Within PBEsol+DMFT at 600 K with a fixed double counting, paramagnetic, MnFe3B2 [Amm2] is found to have a band gap of the paramagnetic state from DMFT of 0.0 eV, an instantaneous local moment from dynamical mean-field theory of 2.42 Bohr magnetons and a long-lived local magnetic moment (DMFT) of 1.93 Bohr magnetons. Y5Co5Ga [Cmcm] was studied in PBEsol+DMFT at 600 K with a fixed double counting, paramagnetic, where its band gap of the paramagnetic state from DMFT equals 0.0 eV, its DMFT mass enhancement equals 1.43, its DMFT electronic specific heat coefficient per formula unit equals 41.7 mJ/(mol K²), its largest equal-time local moment ⟨m_z²⟩^(1/2) from dynamical mean-field theory (DMFT) equals 1.48 Bohr magnetons and its maximum single-axis long-lived local moment of the paramagnetic phase from DMFT equals 0.40 Bohr magnetons. Within r²SCAN+DMFT at 600 K with a fixed double counting, paramagnetic, NiPd2Hg [P4/mmm] (double counting: fixed, bands: r2scan, kelvin: 600) is found to have a band gap of the paramagnetic state from DMFT of 0.0 eV. Within r²SCAN+DMFT at 600 K with a fixed double counting, paramagnetic, HfZrFe4 [F-43m] (double counting: fixed, bands: r2scan, kelvin: 600) is found to have a band gap of the paramagnetic state from DMFT of 0.0 eV, a maximum single-axis long-lived local moment of the paramagnetic phase from DMFT of 0.81 Bohr magnetons and a largest equal-time local moment ⟨m_z²⟩^(1/2) from dynamical mean-field theory (DMFT) of 1.97 Bohr magnetons. Within r²SCAN+DMFT at 600 K, paramagnetic, MnPdGe [P-62m] (double counting: following, bands: r2scan, kelvin: 600) is found to have a band gap of the paramagnetic state from DMFT of 0.0 eV, a maximum single-axis long-lived local moment of the paramagnetic phase from DMFT of 3.96 Bohr magnetons and a largest equal-time local moment ⟨m_z²⟩^(1/2) from dynamical mean-field theory (DMFT) of 4.09 Bohr magnetons. Within r²SCAN+DMFT at 600 K with a fixed double counting, paramagnetic, Fe7Ga [I4/mmm] is found to have a band gap of the paramagnetic state from DMFT of 0.0 eV, a largest equal-time local moment ⟨m_z²⟩^(1/2) from dynamical mean-field theory (DMFT) of 2.60 Bohr magnetons and a maximum single-axis long-lived local moment of the paramagnetic phase from DMFT of 2.31 Bohr magnetons. YMn2GeC [Cmcm] (double counting: fixed, bands: pbesol, kelvin: 600) was studied in PBEsol+DMFT at 600 K with a fixed double counting, paramagnetic, where its band gap of the paramagnetic state from DMFT equals 0.0 eV, its DMFT mass enhancement equals 3.60, its DMFT electronic specific heat coefficient per formula unit equals 72.7 mJ/(mol K²), its maximum single-axis long-lived local moment of the paramagnetic phase from DMFT equals 1.70 Bohr magnetons and its largest equal-time local moment ⟨m_z²⟩^(1/2) from dynamical mean-field theory (DMFT) equals 2.51 Bohr magnetons. Nb4V3Mn11 [P-3m1] (double counting: fixed, bands: r2scan, kelvin: 600) was studied in r²SCAN+DMFT at 600 K with a fixed double counting, paramagnetic, where its band gap of the paramagnetic state from DMFT equals 0.0 eV, its maximum single-axis long-lived local moment of the paramagnetic phase from DMFT equals 0.87 Bohr magnetons and its largest equal-time local moment ⟨m_z²⟩^(1/2) from dynamical mean-field theory (DMFT) equals 2.21 Bohr magnetons.